formula; symmetry; system; functional; remark; result; observed
NaBaSF; P4/nmm; +3.6% uniaxial strain along [001]; r2SCAN meta-GGA; -; average transverse strain -1.001 %; -
Lu2B2O4SeS; Cm; -; DFT (PBEsol); -; bulk modulus K 61 GPa; -
BaIr2Ru; R3m; -; r2SCAN meta-GGA; -; volume 24.1 Å3/atom; -
Sr2MgReN4; P21/m; -; HSE06 hybrid DFT; -; largest unsigned sphere-projected magnetic moment among rhenium sites 0.28 Bohr magnetons; -
TiPo; P63/mmc; no spin; r2SCAN meta-GGA; -; theoretical band gap 0.00 eV; -
PdCuZn6; R-3m; -; r2SCAN meta-GGA; -; "CIE 1976 lightness 81; CIELAB a* -2; CIELAB yellow-blue coordinate b* -2; colour coordinate C* (CIELAB) 3"; -
Mg3MnO4; Pmmm; -; r²SCAN+U; -; electron effective mass 0.36 m0; -
Ti2O(PO4)2; P-1; N on O's site, site 2i at 0.1 0.24 0.21; r²SCAN with HSE06 band edges; -; "no-phonon line energy for electron trapping by the defect in charge state 0 2.67 eV; E_rel (e⁻ capture at q = 0) 1.25 eV; average phonon energy ⟨ħω⟩ for electron trapping at a defect of charge 0 85 meV; lower bound on the HR factor for electron capture at charge 0 14.7; classical energy barrier to non-radiative electron capture by the defect in charge state 0 0.40 eV; luminescence peak if a centre of charge 0 captures an electron radiatively 1.42 eV"; -
HgGa4As4S; I-4; carriers: electrons; HSE06 with spin-orbit coupling where it matters, over all directions; -; electron effective mass 0.07 m0; -
infinite-layer CaFeO2; P4/mmm; -; DFT (PBEsol); -; "mean density of states in a window of roughly ±0.2 eV centred on E_F 0.445 states/eV per atom; mean Fermi velocity ⟨v_F⟩ 3.858 10⁵ m/s; spin polarization near the Fermi level -55.73 %; maximum site-projected spin moment 2.478 Bohr magnetons"; -
Rh2In2Sn; P-3m1; -; HSE06 hybrid DFT; -; "mean density of states in a window of roughly ±0.2 eV centred on E_F 0.338 states/eV per atom; Hill shear modulus 57.45 GPa; isotropic Young's modulus in the Voigt–Reuss–Hill (VRH) scheme 151.3 GPa; C11 210.8 GPa; C12 104.8 GPa; C13 93.73 GPa"; -
ordered Mg0.25Zn0.75Se; C2/m; -; DFT (PBEsol); -; volume 19.0 Å3/atom; -
CsSmCdTe3; Cmcm; (041) surface; r2SCAN meta-GGA; -; surface formation energy 0.29 J/m²; -
CuSeF; Pmn21; -; r2SCAN meta-GGA; -; "daylight transmittance of a 10 nm film 38 %; spectral width of the hyperbolic regime 0.65 eV; avg. Im ε_inter for λ from 800 to 2500 nm 25"; -
PdGaRhO6; P42nm; -; r2SCAN meta-GGA; -; "Rh–O nearest-neighbor distance 1.94 Å; Ga–O nearest-neighbor distance 1.95 Å; Pd–O nearest-neighbor distance 1.97 Å"; -
RbAg2PSe3S; Cm; -; r²SCAN+rVV10 shifted to the HSE06 gap; -; "theoretical E_onset − E_g 1.03 eV; photon energy hν at the 10 per micron onset of direct absorption 3.04 eV; α_dir(589 nm) 0.00 per μm; ideal solar cell efficiency η (thickness L = 0.5 μm, direct absorption) 6.6 %"; -
Cu2ZnGeTe3S; Cm; holes in the valence band; HSE06 + SOC; -; "(S²σ/τ)_max at T = 300 K 9.5 ×10¹⁰ W/(m K² s); (S²σ/τ)_max at T = 600 K 32 ×10¹⁰ W/(m K² s); (S²σ/τ)_max at T = 900 K 56 ×10¹⁰ W/(m K² s)"; -
YMnO3; P63cm; on the r2SCAN+U structure; PBE0; -; theoretical smallest valence-to-conduction band separation at the same k-point 3.35 eV; optical gap = 1.28 eV (hexagonal, single crystal, 298 K, absorption edge)
CdZnSn2As4; I-4; H interstitial defect; the study of a defect (r²SCAN+rVV10, against HSE06's band edges); -; defect formation energy (DFE) with E_F at the center of the band gap, under defect-favoring growth conditions 1.32 eV; -
Sr3Ag4Sn4; Immm; -; r2SCAN meta-GGA; -; "volume-normalised absorption cross-section of a small spherical particle in water over 400–700 nm 28 μm²/μm³; volume-normalised absorption cross-section of a small spherical particle in water over 700–1350 nm 6.6 μm²/μm³"; -
ZrNiP2; Pnma; -; r2SCAN meta-GGA; -; density of states at the Fermi energy 0.42 per eV per atom; -
Bi2Ge2Se5; P-3m1; electrons in the conduction band; r²SCAN + SOC; The undoped crystal's own electrons and holes change the coefficient by 10 μV/K or more up to 10¹⁹ per cm³ at 600 K and up to 10²⁰ at 900 K, and the second set's often at heavier doping and lower temperature too. Those values, of which some even have their sign reversed, hang on the gap, and on giving electrons and holes the same relaxation time. r2SCAN usually makes a gap too narrow. HSE06 gives these bands a gap of 0.39 eV; "Seebeck coefficient at 900 K and a carrier concentration of 1e+18 cm⁻³ 66 μV/K; Seebeck coefficient at 900 K and a carrier concentration of 1e+20 cm⁻³ -162 μV/K; Seebeck coefficient at 900 K and a carrier concentration of 1e+21 cm⁻³ -101 μV/K"; -
MgBe4Se4S; R3m; -; r²SCAN+rVV10; -; net magnetic moment μ 0.00 μ_B/atom; -
Rb2NdPuO6; Fm-3m; -; r2SCAN meta-GGA; -; Pu spin moment magnitude (with SOC, without 4f moments) 1.12 Bohr magnetons; -